r2SCAN+rVV10 gives amorphous 69.1SnO2–21.2Al2O3–9.7ZnO (mol%) (remark: a learned potential made the glass; this method failed its lab check; its conductivities tend to be low) a harmonic Allen-Feldman heat conductivity at 300 K of 0.872 W m⁻¹ K⁻¹ and a thermal diffusivity coefficient at 300 K of 0.346 mm²/s.
r2SCAN+rVV10 predicts that amorphous 60TiO2–40PbO (mol%) (remark: a learned potential made the glass; this method failed its lab check; its conductivities tend to be low) has a harmonic Allen-Feldman heat conductivity at 300 K of 0.643 W m⁻¹ K⁻¹ and a thermal diffusivity coefficient at 300 K of 0.294 mm²/s.
r2SCAN+rVV10 gives amorphous 88.9SnO2–11.1Al2O3 (mol%) (remark: a learned potential made the glass; this method failed its lab check; its conductivities tend to be low) a harmonic Allen-Feldman heat conductivity at 300 K of 0.846 W m⁻¹ K⁻¹ and a thermal diffusivity coefficient at 300 K of 0.343 mm²/s.
r2SCAN+rVV10 predicts that a-Si75C17O8 (2.451 g/cc) (remark: a learned potential made the glass; this method failed its lab check; its conductivities tend to be low) has a harmonic Allen-Feldman heat conductivity at 300 K of 0.741 W m⁻¹ K⁻¹ and a thermal diffusivity coefficient at 300 K of 0.408 mm²/s.